Simulation summary

Nb$_{2}$Ru$_{5}$AlSi$_{2}$ (P4/mbm, No. 127) was studied in r²SCAN, where its interband ε$_{2}$ at 3 eV equals 24 and its interband ε$_{2}$ at 5 eV equals 9.2.
TiVGaN (P-3m1, No. 164) was studied in r²SCAN, where its interband ε$_{2}$ at 0.5 eV equals 70, its interband ε$_{2}$ at 0.75 eV equals 47, its interband ε$_{2}$ at 1 eV equals 25, its interband ε$_{2}$ at 1.25 eV equals 25, its interband ε$_{2}$ at 1.5 eV equals 21 and its interband ε$_{2}$ at 2 eV equals 25.
Ag$_{3}$GeO$_{4}$ (P-43n, No. 218) was studied in r²SCAN, where its interband ε$_{2}$ at 0.5 eV equals 17, its interband ε$_{2}$ at 0.75 eV equals 2.4, its interband ε$_{2}$ at 1 eV equals 0.47, its interband ε$_{2}$ at 1.25 eV equals 0.91, its interband ε$_{2}$ at 1.5 eV equals 1.3 and its interband ε$_{2}$ at 2 eV equals 2.3.
Nb$_{6}$Ru$_{5}$Pt (C2/m, No. 12) was studied in r²SCAN, where its interband ε$_{2}$ at 3 eV equals 28 and its interband ε$_{2}$ at 5 eV equals 15.
RuRh5 (P4/mmm) was studied in r²SCAN, where its interband ε$_{2}$ at 0.5 eV equals 182, its interband ε$_{2}$ at 0.75 eV equals 95, its interband ε$_{2}$ at 1 eV equals 66, its interband ε$_{2}$ at 1.25 eV equals 57, its interband ε$_{2}$ at 1.5 eV equals 51 and its interband ε$_{2}$ at 2 eV equals 33.
Sc$_{6}$Mg$_{2}$CN (Fm-3m, No. 225) was studied in r²SCAN, where its interband ε$_{2}$ at 3 eV equals 16 and its interband ε$_{2}$ at 5 eV equals 7.1.
SrCa$_{2}$Ag$_{2}$Sn$_{2}$ (R-3m, No. 166) was studied in r²SCAN, where its interband ε$_{2}$ at 3 eV equals 12 and its interband ε$_{2}$ at 5 eV equals 4.9.
Within r²SCAN, Pr9Ga4 (I4/m) is found to have an interband ε$_{2}$ at 3 eV of 14 and an interband ε$_{2}$ at 5 eV of 4.9.
Within r²SCAN, Y$_{2}$AuZn$_{5}$ (Cmcm, No. 63) is found to have an interband ε$_{2}$ at 0.5 eV of 92, an interband ε$_{2}$ at 0.75 eV of 74, an interband ε$_{2}$ at 1 eV of 57, an interband ε$_{2}$ at 1.25 eV of 40, an interband ε$_{2}$ at 1.5 eV of 26 and an interband ε$_{2}$ at 2 eV of 12.
Y$_{8}$P$_{3}$NS$_{4}$ (R-3m, No. 166) was studied in r²SCAN, where its interband ε$_{2}$ at 0.5 eV equals 28, its interband ε$_{2}$ at 0.75 eV equals 9.4, its interband ε$_{2}$ at 1 eV equals 5.7, its interband ε$_{2}$ at 1.25 eV equals 4.9, its interband ε$_{2}$ at 1.5 eV equals 2.7 and its interband ε$_{2}$ at 2 eV equals 1.3.
CaMg$_{8}$Ag$_{4}$ (I4/mmm, No. 139) was studied in r²SCAN, where its interband ε$_{2}$ at 3 eV equals 5.8 and its interband ε$_{2}$ at 5 eV equals 2.2.
Within r²SCAN, Sr$_{3}$Ni$_{4}$Zn$_{4}$ (I-43m, No. 217) is found to have an interband ε$_{2}$ at 0.5 eV of 82, an interband ε$_{2}$ at 0.75 eV of 36, an interband ε$_{2}$ at 1 eV of 37, an interband ε$_{2}$ at 1.25 eV of 22, an interband ε$_{2}$ at 1.5 eV of 20 and an interband ε$_{2}$ at 2 eV of 11.
Mg$_{4}$Au$_{3}$Sn (R-3m, No. 166) was studied in r²SCAN, where its interband ε$_{2}$ at 3 eV equals 4.3 and its interband ε$_{2}$ at 5 eV equals 3.4.
Within r²SCAN, Sc4Ru2CuSn (R-3m) is found to have an interband ε$_{2}$ at 3 eV of 13 and an interband ε$_{2}$ at 5 eV of 9.7.
Within r2SCAN+U, Mn2Rh2O7 (Fd-3m) is found to have an interband ε$_{2}$ at 0.5 eV of 36, an interband ε$_{2}$ at 0.75 eV of 24, an interband ε$_{2}$ at 1 eV of 16, an interband ε$_{2}$ at 1.25 eV of 10, an interband ε$_{2}$ at 1.5 eV of 9.2 and an interband ε$_{2}$ at 2 eV of 4.8.
Within r²SCAN, ZrCu$_{2}$P$_{2}$ (P-3m1, No. 164) is found to have an interband ε$_{2}$ at 3 eV of 17 and an interband ε$_{2}$ at 5 eV of 7.7.